formula  space group  system  functional  remark  result
ZrTe4  P4/mcc  -  r2SCAN meta-GGA  -  plasma energy 1.7 eV; root mean square Fermi speed 0.41 ×10⁶ m/s; states of both spins at Fermi level 0.21 per eV per atom; electron phonon coupling lambda 0.20; transport electron phonon coupling 0.25; phonon energy below which half of the transport coupling lies 11 meV
Sc2ZrIr2  P-3m1  -  r2SCAN meta-GGA  -  resistivity times mean free path along worst axis 14.4 ×10⁻¹⁶ Ω m²
Be deposited on AlGaAs<sub>2</sub> (110)  -  -  r²SCAN with HSE06 band edges  this method failed a lab check: a barrier's change between two contacts on one III–V crystal; this method failed a lab check: a barrier's change between two nitrides or other such compounds on Si or Ge  electron barrier 0.64 eV; hole barrier 1.10 eV
K<sub>2</sub>MgSnO<sub>4</sub>  I-4, No. 82  -  r2SCAN meta-GGA  -  electron mass (in the ab plane) 0.47 m_e; electron mass (along c) 0.43 m_e
La<sub>4</sub>Ag<sub>3</sub>  I4/mmm, No. 139  -  r2SCAN meta-GGA  -  width of hyperbolic range 0.00 eV; mean interband ε2 from 800 to 2500 nm 35
Mg<sub>8</sub>Pd<sub>40</sub>BiSb<sub>7</sub>(112) slab  I4/mmm, No. 139  -  r2SCAN meta-GGA  -  surface energy 1.44 J/m²
HfNbFe<sub>3</sub>Cu  R3m, No. 160  double counting: fixed, bands: r2scan, kelvin: 600  r²SCAN+DMFT at 600 K with a fixed double counting, paramagnetic  -  paramagnet's gap by DMFT 0.0 eV; paramagnet's largest lasting local moment along one axis by DMFT 0.91 μB; largest instantaneous local moment along one axis by DMFT 1.98 μB
BaInAs  Pnma, No. 62  -  the RPA on formation and cohesion (on r²SCAN's orbitals)  -  cohesive energy by the RPA 3.29 eV per atom; formation energy by the RPA -0.93 eV per atom
Ac2GaAlO6  Fm-3m  start: r²SCAN  GW (G0W0 from r²SCAN)  -  computed band gap 6.10 eV
Ba<sub>2</sub>Cu<sub>2</sub>Cd<sub>2</sub>S<sub>5</sub>  C2/m, No. 12  -  r2SCAN meta-GGA  -  mean on site force constant (Ba) 65 N/m; mean on site force constant (Cu) 60 N/m; mean on site force constant (Cd) 89 N/m; mean on site force constant (S) 102 N/m
KNH2SeO3  P21/c  -  r²SCAN+rVV10  -  mean electron mass 0.60 electron masses
PdP<sub>2</sub>  Pa-3, No. 205  -  PET-MAD-S 1.6 (machine-learned potential)  -  bulk modulus 146 GPa
Ni<sub>2</sub>CoO<sub>4</sub> spinel  Fd-3m, No. 227  -  HSE06 hybrid DFT  -  computed band gap 0.00 eV
Zr<sub>6</sub>AlN  R-3, No. 148  -  r2SCAN meta-GGA  -  unscreened plasma energy of free electrons 2.77 eV; least unscreened plasma energy over polarisations 2.55 eV; lowest plasmon 15.24 eV; sunlight absorbed by an opaque piece 43 %; daylight through a 10 nm film 24 %; width of hyperbolic range 0.00 eV
Fe<sub>2</sub>Pd<sub>6</sub>Ge  Fmmm, No. 69  -  r2SCAN meta-GGA  -  energy of formation -0.24 eV per atom
RhPt<sub>3</sub>Cu<sub>2</sub>  P4/mmm, No. 123  -  r2SCAN meta-GGA  -  magnetisation 0.24 T; spin polarisation at Fermi level -6 %